When substitutional S on the P site in AsP (C2/m, no. 12) (in the growth limit that most favours this defect) is calculated with r²SCAN+rVV10 with HSE06 band edges, the E_form at the VBM (q = -1) is 0.85 eV.
We ran r²SCAN with HSE06 band edges on an Y-on-Ta antisite defect in weberite-type TaY3O7 (C2221, no. 20) (in the growth limit that most favours this defect) and found that its E_form at the VBM (q = 0) is 3.32 eV, its E_form at the VBM (q = -1) is 3.65 eV and its E_form at the VBM (q = -2) is 4.94 eV.